Calculated properties

Cu2MgGeSe4 (I-4) (light: sun, lifetime: 1, gap: HSE06, bands: hse06) was studied in a photovoltaic cell's simulation (drift-diffusion, with HSE06's gap and carriers and r2SCAN+rVV10's spectrum), where its η_cell under solar irradiation equals 17.3 %, its open-circuit voltage (VOC) in sunlight equals 0.66 V, its short-circuit photocurrent normalised to incident solar power equals 346 mA/W and its FF under sunlight equals 76 %.